Simulation summary

Crystal & Space group & Method & Remark & Total spin moment [μB per formula unit] \\
\hline
PSSe$_2$Tl & P4$_2$/mnm & r2SCAN+rVV10 & - & 0.00 \\
NbRu6Ga5 & Cmmm & r2SCAN meta-GGA & - & 0.00 \\
Zr2Ti2PbGa & I4mm & r2SCAN meta-GGA & another spin order may be lower & 2.21 \\
CsOS$_2$V$_2$ & P4/mmm & DFT (PBEsol) & - & 0.00 \\
CaIrO3 & Cmcm & HSE06+D3 & in its own antiferromagnetic order & 0.00 \\
CoO$_8$S$_2$Sr & R$\bar{3}$ & r2SCAN+U & the magnetic order is undecided & 3.0 \\
tetragonal CsF$_2$H & - & r2SCAN meta-GGA & - & 0.00 \\
Be$_{10}$N$_2$O$_7$ & P3m1 & r2SCAN meta-GGA & - & 0.00 \\